Computed values

Formula  Space group  System  Method  Remark  Surface formation energy [J/m²]  measured
cubic Mg4B6O13  I-43m, no. 217  (110) slab, outermost layer a half layer of B, subsurface 2 O  r2SCAN meta-GGA  -  1.37  -
monoclinic Ni2CuB  C2/m, no. 12  (112) slab, spin-restricted  RPBE  -  1.53  -
tetragonal MgSc2Fe  P4/mmm, no. 123  (110) slab, 11.0 Å thick film  r²SCAN+rVV10  doubtful: the cells may be in different spin or electronic states, so their differences needn't come from the stated change  1.76  -
PtCu6  R-3m  (10-14) surface  r2SCAN meta-GGA  -  1.73  -
monoclinic BaCF  C2/m, no. 12  (010) slab, 6.5 Å thick film  DFT (PBEsol)  -  0.54  -
ZnTe  F-43m  (211) surface  r²SCAN+rVV10  -  0.61  ZnTe (F-43m): surface energy 0.56 J/m² ((110) face, fracture energy, fracture experiments)
monoclinic In5As3Se3  Cm, no. 8  (010) slab  r2SCAN meta-GGA  -  0.50  -
monoclinic LiMgMnIn13GaAs16  C2, no. 5  (10-1) slab  r²SCAN+rVV10  -  0.71  -
rhombohedral Cd2Cr4TeS7  R3m, no. 160  (01-15) slab  r2SCAN meta-GGA  may be polar  0.75  -
tetragonal ZnGa2Te4  I-42m, no. 121  (001) slab  r2SCAN meta-GGA  -  0.37  -
rhombohedral Ti4C3O  R-3m, no. 166  (11-20) slab, 4.6 Å thick film  MS0  doubtful: it includes the strain energy of another functional's geometry  3.38  -
tetragonal SrCa2Au3  P4/mmm, no. 123  (101) slab, 10.3 Å thick film  MS-B86bl  doubtful: it includes the strain energy of another functional's geometry  0.75  -
tetragonal Ba3In2O6  I4/mmm, no. 139  (001) slab  r2SCAN meta-GGA  -  0.67  -
orthorhombic VMn2Co3Ge3  Amm2, no. 38  (120) slab  r2SCAN meta-GGA  -  1.63  -
hexagonal Mg3La3PdAu2  P-62m, no. 189  (10-10) slab, 13.4 Å thick film  HSE06 hybrid DFT  doubtful: it includes the strain energy of another functional's geometry  1.05  -
kesterite Cu2BeSnS4  -  (101) slab  r²SCAN+rVV10  -  0.69  -